Tersoff (force field) gives Si₃C₅ in #215 a volume of the conventional unit cell (8 atoms) of 76.02 Å³ and a volume per atom of 9.502 Å³.